DFT results

Within Boltzmann equation in r²SCAN, PdTiF6 (space group No. 148) (remark: without scattering by spins) is found to have a lattice thermal conductivity anisotropy ratio κ_max/κ_min at 300 K (BTE, r2SCAN) of 1.39, a κ_lat along the lowest-conductivity axis (T = 300 K, BTE, r²SCAN) of 4.22 W/m·K and a directionally averaged lattice contribution to the thermal conductivity at 300 K (DFT, r2SCAN) of 4.78 W/m·K. Li2ScMgSnSb (space group No. 156) was studied in Boltzmann equation in r²SCAN (remark: without scattering by electrons; metallic, and in good metals electrons carry most of the heat; the lattice part leaves out scattering by electrons, so may be too high), where its lattice thermal conductivity anisotropy ratio κ_max/κ_min at 300 K (BTE, r2SCAN) equals 1.06, its κ_lat along the lowest-conductivity axis (T = 300 K, BTE, r²SCAN) equals 1.85 W/m·K, its average lattice thermal conductivity at 300 K from the Boltzmann transport equation with r2SCAN equals 1.92 W/m·K and its r2SCAN orientationally averaged lattice thermal conductivity κ_lat for 50 nm grains at 300 K equals 1.3 W/m·K. YSc5N6 (space group No. 12) was studied in Boltzmann equation in r²SCAN, where its lattice thermal conductivity anisotropy ratio κ_max/κ_min at 300 K (BTE, r2SCAN) equals 1.07, its κ_lat along the lowest-conductivity axis (T = 300 K, BTE, r²SCAN) equals 13.89 W/m·K, its mean relative phonon linewidth at 300 K (BTE, r2SCAN) equals 1.70 %, its average lattice thermal conductivity at 300 K from the Boltzmann transport equation with r2SCAN equals 14.36 W/m·K and its r2SCAN orientationally averaged lattice thermal conductivity κ_lat for 50 nm grains at 300 K equals 7.1 W/m·K.